{"formula": "CaCuAu4Al2", "sg": "R-3m", "xc": "r²SCAN", "C11 [GPa]": 169, "C12 [GPa]": 86.5, "C13 [GPa]": 63.8, "C33 [GPa]": 85.5, "C44 [GPa]": 30.1, "C14 [GPa]": -17.9}
{"formula": "SrGe(PO4)2", "sg": "C2/m", "xc": "r²SCAN", "C44 [GPa]": 59.9, "C55 [GPa]": 50.2, "C66 [GPa]": 68.4, "C15 [GPa]": -22.5, "C25 [GPa]": -17.6, "C35 [GPa]": -14.8}
{"formula": "NbCoPd", "sg": "Cmcm", "xc": "r²SCAN", "C44 [GPa]": 67.5, "C55 [GPa]": 100, "C66 [GPa]": 101}
{"formula": "C12H18N4", "sg": "P2_1/c", "xc": "r2SCAN+rVV10", "C46 [GPa]": -2.6}
{"formula": "La2AuGe3", "sg": "C2/m", "xc": "r²SCAN", "C44 [GPa]": 57.4, "C55 [GPa]": 53.2, "C66 [GPa]": 53.4, "C15 [GPa]": -0.4, "C25 [GPa]": 16.2, "C35 [GPa]": -17.7}
{"formula": "K2Dy4Cu4Se9", "sg": "C2/m", "xc": "r²SCAN", "C44 [GPa]": 26.5, "C55 [GPa]": 27.0, "C66 [GPa]": 34.4, "C15 [GPa]": 4.8, "C25 [GPa]": 0.7, "C35 [GPa]": -2.4}
{"formula": "suanite (Mg2B2O5)", "xc": "r²SCAN", "C44 [GPa]": 45.5, "C55 [GPa]": 96.3, "C66 [GPa]": 50.2, "C15 [GPa]": 19.4, "C25 [GPa]": 0.4, "C35 [GPa]": 3.2}
{"formula": "La3Si2O8Cl", "sg": "C2/c", "xc": "r²SCAN", "C44 [GPa]": 46.8, "C55 [GPa]": 47.1, "C66 [GPa]": 43.8, "C15 [GPa]": -20.7, "C25 [GPa]": -5.6, "C35 [GPa]": -7.7}
{"formula": "Fe3Ge4", "sg": "C2/m", "xc": "r²SCAN", "C11 [GPa]": 218, "C12 [GPa]": 51.3, "C13 [GPa]": 55.8, "C22 [GPa]": 156, "C23 [GPa]": 95.4, "C33 [GPa]": 201}
{"formula": "LaFeIrSi2", "sg": "I-4m2", "xc": "r²SCAN", "C11 [GPa]": 226, "C12 [GPa]": 96.1, "C13 [GPa]": 78.6, "C33 [GPa]": 143, "C44 [GPa]": 95.6, "C66 [GPa]": 67.3}
{"formula": "tokyoite (Ba2MnV2O8(OH))", "xc": "r2SCAN+U", "C46 [GPa]": 0.9}
{"formula": "C5H16Cl2O9P2Zn", "sg": "P-1", "xc": "r2SCAN+rVV10", "C24 [GPa]": 3.5, "C25 [GPa]": 3.9, "C26 [GPa]": 1.4, "C34 [GPa]": -3.9, "C35 [GPa]": -0.2, "C36 [GPa]": 2.2}
{"formula": "CoAs2Te2O10", "sg": "P-1", "xc": "r2SCAN+U", "C11 [GPa]": 224, "C12 [GPa]": 65.1, "C13 [GPa]": 77.9, "C22 [GPa]": 213, "C23 [GPa]": 69.4, "C33 [GPa]": 243}
{"formula": "La2Pt4GaSi3", "sg": "P-4m2", "xc": "r²SCAN", "C11 [GPa]": 226, "C12 [GPa]": 86.9, "C13 [GPa]": 124, "C33 [GPa]": 218, "C44 [GPa]": 69.6, "C66 [GPa]": 19.5}
{"formula": "CrPd6Ag", "sg": "P4/mmm", "xc": "r²SCAN", "C11 [GPa]": 203, "C12 [GPa]": 146, "C13 [GPa]": 143, "C33 [GPa]": 202, "C44 [GPa]": 72.1, "C66 [GPa]": 78.4}
{"formula": "La3Ag4Zn2", "sg": "C2/m", "xc": "r²SCAN", "C46 [GPa]": 0.6}